Compound, Functional, Remark, Result
BaZrO3(100) with an AlGaAs2(100) [zincblende (110)] overlayer, r²SCAN+rVV10, -, work of separation W_sep 1.03 J m-2; shortest nearest-neighbour distance across the interface 1.79 Å; interface dipole potential step ΔV 1.92 eV
RbN3(001) with a Na2Te(111) overlayer, r²SCAN+rVV10, -, work of separation W_sep 0.392 J m-2; shortest nearest-neighbour distance across the interface 2.46 Å; interface dipole potential step ΔV 2.43 eV
P42/mnm RuO2(100) on R-3m Bi4Te3(10-14), r²SCAN+rVV10, this method failed a lab check: work of separation, work of separation W_sep 1.17 J m-2
Ag2GeS3(100) with a tetragonal ZrO2(101) overlayer, r²SCAN+rVV10, -, work of separation W_sep 0.395 J m-2; shortest nearest-neighbour distance across the interface 2.42 Å; interface dipole potential step ΔV 0.388 eV
cubic GeTe(100) with a SiC(110) [F-43m] overlayer, r²SCAN+rVV10, -, work of separation W_sep 1.47 J m-2; shortest nearest-neighbour distance across the interface 2.05 Å; interface dipole potential step ΔV 0.93 eV
cubic ZnS(110) with a Li3N(10-10) overlayer, r²SCAN+rVV10, -, work of separation W_sep 1.03 J m-2; shortest nearest-neighbour distance across the interface 1.93 Å; interface dipole potential step ΔV -1.13 eV
"Ba3In2O6(001) with a SrS(100) overlayer, fit 2", r²SCAN+rVV10, -, work of separation W_sep 0.511 J m-2; shortest nearest-neighbour distance across the interface 2.68 Å; interface dipole potential step ΔV 0.798 eV
TlBr(110) with a Ge(110) overlayer, r²SCAN+rVV10, -, work of separation W_sep 0.57 J m-2; shortest nearest-neighbour distance across the interface 2.59 Å
Fd-3m LiGa(100) on Pnma Sr3GeO(010), r²SCAN+rVV10, this method failed a lab check: work of separation, work of separation W_sep 1.26 J m-2
cubic ZnS(110) with an Al(110) overlayer, r²SCAN+rVV10, this method failed a lab check: work of separation, work of separation W_sep 0.652 J m-2
InSb(110) with a NiAl(110) overlayer, r²SCAN+rVV10, this method failed a lab check: work of separation, work of separation W_sep 1.30 J m-2
Mg2Ge(110) with a Sr2Ta2O7(010) overlayer, r²SCAN+rVV10, -, work of separation W_sep 0.67 J m-2; shortest nearest-neighbour distance across the interface 2.04 Å; interface dipole potential step ΔV -1.75 eV